Calculated properties

PBEsol run on AgIn2PSe2 [I-4m2], +1% biaxial strain in the (001) plane, other dimensions held finished: energy relative to the unstrained cell = 1.997 meV/atom, mean in-plane stress, positive in tension = 1.174 GPa
r2SCAN+SOC run on tin telluride SnTe [R3m, No. 160], negative charge carriers (e⁻) (remark: The undoped crystal's own electrons and holes change the coefficient by 10 μV/K or more up to 10¹⁸ per cm³ at 300 K, up to 10¹⁹ at 600 K and up to 10²⁰ at 900 K, and the second set's often at heavier doping and lower temperature too. Those values, of which some even have their sign reversed, hang on the gap, and on giving electrons and holes the same relaxation time. r2SCAN usually makes a gap too narrow. HSE06 gives these bands a gap of 0.23 eV) finished: highest power factor over relaxation time (300 K) = 40 ×10¹⁰ W/(m K² s), highest power factor over relaxation time (600 K) = 150 ×10¹⁰ W/(m K² s), highest power factor over relaxation time (900 K) = 300 ×10¹⁰ W/(m K² s)
HSE06 run on RbNa₂B₆O₁₀Br [Pnma, No. 62] finished: calculated band gap = 6.39 eV
PBEsol run on Al₂CTe [I4̄2d, No. 122] finished: electron effective mass = 0.29 m_e
r2SCAN with HSE06 band edges run on copper beryllium tin selenide Cu₂BeSnSe₄ [I4̄, No. 82], Sb substituting for Sn finished: zero phonon line (hole capture at charge 0) = 0.64 eV, relaxation energy (hole capture at charge 0) = 0.10 eV, emission peak if radiative (hole capture at charge 0) = 0.55 eV, emission width at 300 K (hole capture at charge 0) = 0.17 eV
r²SCAN run on Sc3AsTe2 [C2/m] finished: width of the hyperbolic range of photon energy = 0.20 eV, chroma C* = 3, lightness L* = 60, redness a* = 0.00, yellowness b* = -3, least plasma energy over polarisations = 2.62 eV
PBEsol run on Hf3V2C2 [I4/mmm] finished: magnetic moment = 0.00 μB/atom
r²SCAN run on Al₃O₄(OH) [P1, No. 1] finished: formation energy = -2.93 eV/atom
r²SCAN run on Zr₃Ag₂Zn₄ intermetallic [P3̄m1, No. 164] finished: volume = 17.5 Å³/atom
r²SCAN run on Suzuki-type Li6MgBr8 [Fm-3m] finished: electron Frohlich coupling = 2.54, electron polaron binding = 104 meV, electron polaron mass = 0.58 m_e, hole Frohlich coupling = 6.81, mean longitudinal polar phonon = 39 meV
HSE06+D3(BJ) run on TiMo₃S₇Se [Pm, No. 6], neutral S vacancy (site 7 of 7), 24-atom supercell, referenced to the pure elements (remark: doubtful: it includes the strain energy of another functional's geometry) finished: formation energy = 4.01 eV
r2SCAN+rVV10 run on cesium bismuth telluride Cs₂BiTe₃ [Cmcm, No. 63] finished: wavelength (dip in reflectance) = 530 nm, reflectance (dip in reflectance) = 24 %